Simulation summary

- Fm-3m Cu (111)/Imma Ca<sub>3</sub>GeO (121) stack: r²SCAN+rVV10 minimum distance across the interface d<sub>min</sub> 2.58 Å, dipole-induced potential shift at the interface 2.60 eV
- Cmcm ScGe (010)/I-4m2 KGa<sub>3</sub> (112) stack: r²SCAN+rVV10 minimum distance across the interface d<sub>min</sub> 2.55 Å, dipole-induced potential shift at the interface -0.60 eV
- I4/mmm MoSi<sub>2</sub> (101)/P2<sub>1</sub>/c As<sub>2</sub>Se<sub>3</sub> (010) stack: r²SCAN+rVV10 minimum distance across the interface d<sub>min</sub> 2.26 Å, dipole-induced potential shift at the interface 0.310 eV
- Pm-3m YZn(111) on Pnma SrCaSi(100): r²SCAN+rVV10 minimum distance across the interface d<sub>min</sub> 2.55 Å, dipole-induced potential shift at the interface 2.13 eV
- P63/mmc Ti(10-10) on P63mc GaN(10-10): r²SCAN+rVV10 minimum distance across the interface d<sub>min</sub> 1.93 Å, dipole-induced potential shift at the interface -0.237 eV
- Ia-3d Y<sub>3</sub>Al<sub>5</sub>O<sub>12</sub> (110)/P-4m2 AlInAs<sub>2</sub> (112) [zincblende (110)] stack: r²SCAN+rVV10 minimum distance across the interface d<sub>min</sub> 1.77 Å
- Im-3m W (111)/P6<sub>3</sub>/mmc MoSe<sub>2</sub> (0001) stack: r²SCAN+rVV10 minimum distance across the interface d<sub>min</sub> 2.51 Å, dipole-induced potential shift at the interface -0.41 eV
- R-3c Zr<sub>3</sub>O (0001)/R-3c Al<sub>2</sub>O<sub>3</sub> (0001) stack: r²SCAN+rVV10 minimum distance across the interface d<sub>min</sub> 2.26 Å, dipole-induced potential shift at the interface 1.16 eV
- Cmcm YGe<sub>3</sub> (010)/P4mm BaTiO<sub>3</sub> (100) stack: r²SCAN+rVV10 minimum distance across the interface d<sub>min</sub> 2.43 Å, dipole-induced potential shift at the interface -1.58 eV
- F-43m NiMnSb (111)/R-3m Bi<sub>2</sub>Se<sub>3</sub> (0001) stack: r²SCAN+rVV10 minimum distance across the interface d<sub>min</sub> 2.35 Å, dipole-induced potential shift at the interface -1.24 eV
- Fm-3m TaC (100)/R-3 MgPdF<sub>6</sub> (21-3-2) stack: r²SCAN+rVV10 minimum distance across the interface d<sub>min</sub> 1.86 Å, dipole-induced potential shift at the interface -3.96 eV
- P3221 SiO2(10-10) on P21/c TaON(100): r²SCAN+rVV10 minimum distance across the interface d<sub>min</sub> 1.64 Å
- Pnma SrNbO<sub>3</sub> (010)/P6<sub>3</sub>/mmc MoSe<sub>2</sub> (0001) stack: r²SCAN+rVV10 minimum distance across the interface d<sub>min</sub> 3.16 Å, dipole-induced potential shift at the interface -2.08 eV
- P4<sub>1</sub>2<sub>1</sub>2 SiO<sub>2</sub> (100)/Ibam Na<sub>3</sub>AgO<sub>2</sub> (112) stack: r²SCAN+rVV10 minimum distance across the interface d<sub>min</sub> 1.59 Å
- Pm-3m SrHg (110)/Ia-3 In<sub>2</sub>O<sub>3</sub> (110) stack: r²SCAN+rVV10 minimum distance across the interface d<sub>min</sub> 2.27 Å, dipole-induced potential shift at the interface -1.34 eV
- P2<sub>1</sub>/m ZrTe<sub>3</sub> (10-1)/P-43m Cu<sub>3</sub>TaS<sub>4</sub> (110) stack: r²SCAN+rVV10 minimum distance across the interface d<sub>min</sub> 2.51 Å, dipole-induced potential shift at the interface -0.34 eV
- P4<sub>1</sub>2<sub>1</sub>2 SiO<sub>2</sub> (100)/R3m BaTiO<sub>3</sub> (11-20) stack: r²SCAN+rVV10 minimum distance across the interface d<sub>min</sub> 1.60 Å
- P6/mmm TiB<sub>2</sub> (0001)/Pmc2<sub>1</sub> AlGaN<sub>2</sub> (010) [wurtzite (10-10)] stack: r²SCAN+rVV10 minimum distance across the interface d<sub>min</sub> 1.98 Å, dipole-induced potential shift at the interface 0.645 eV
- Fm-3m Ag (111)/P6<sub>3</sub>/mmc AuSn (0001) stack, fit 3: r²SCAN+rVV10 minimum distance across the interface d<sub>min</sub> 2.65 Å, interfacial contact potential -0.120 eV
- Pm-3m TbHg (110)/Pnma SrCaSi (001) stack: r²SCAN+rVV10 minimum distance across the interface d<sub>min</sub> 2.87 Å, dipole-induced potential shift at the interface 1.46 eV
- Pm-3m HoRh (110)/F-43m GaSb (110) stack: r²SCAN+rVV10 minimum distance across the interface d<sub>min</sub> 2.49 Å, dipole-induced potential shift at the interface -0.68 eV
- Pm-3m NbRh<sub>3</sub> (100)/Fd-3m ZnGa<sub>2</sub>O<sub>4</sub> (100) stack: r²SCAN+rVV10 minimum distance across the interface d<sub>min</sub> 1.90 Å
- I4/mmm ZrH2(101) on P21/m ZrSe3(001): r²SCAN+rVV10 minimum distance across the interface d<sub>min</sub> 2.47 Å, dipole-induced potential shift at the interface -1.14 eV
- Im-3m Ta (100)/P6<sub>3</sub>/mmc InGaO<sub>3</sub> (10-12) stack: r²SCAN+rVV10 minimum distance across the interface d<sub>min</sub> 1.98 Å, dipole-induced potential shift at the interface -1.82 eV
- Fm-3m Ca (110)/R-3c LaAlO<sub>3</sub> (10-14) stack: r²SCAN+rVV10 minimum distance across the interface d<sub>min</sub> 2.35 Å, dipole-induced potential shift at the interface -0.10 eV
- I4<sub>1</sub>md NbP (103)/R-3m YOF (0001) stack: r²SCAN+rVV10 minimum distance across the interface d<sub>min</sub> 2.12 Å, dipole-induced potential shift at the interface 1.26 eV
- P6<sub>3</sub>/mmc Ti (0001)/F-43m AlSb (110) stack, fit 3: r²SCAN+rVV10 minimum distance across the interface d<sub>min</sub> 2.49 Å, dipole-induced potential shift at the interface 0.432 eV
- Ia-3 In2O3(100) on Ibam Ba2ZnSb2(010): r²SCAN+rVV10 minimum distance across the interface d<sub>min</sub> 2.06 Å, dipole-induced potential shift at the interface 0.949 eV
- C2/m TaSb2(001) on P63mc ZnO(11-20): r²SCAN+rVV10 minimum distance across the interface d<sub>min</sub> 1.98 Å, dipole-induced potential shift at the interface -0.85 eV
- Fm-3m Co (111)/R-3c Ga<sub>2</sub>O<sub>3</sub> (0001) stack: r²SCAN+rVV10 minimum distance across the interface d<sub>min</sub> 2.52 Å, dipole-induced potential shift at the interface 0.10 eV
- Fm-3m Ni (100)/Pnma MoO<sub>3</sub> (100) stack: r²SCAN+rVV10 minimum distance across the interface d<sub>min</sub> 1.89 Å, dipole-induced potential shift at the interface -1.45 eV
- Im-3m Fe (110)/R-3m B<sub>6</sub>As (01-12) stack: r²SCAN+rVV10 minimum distance across the interface d<sub>min</sub> 2.02 Å, dipole-induced potential shift at the interface 0.377 eV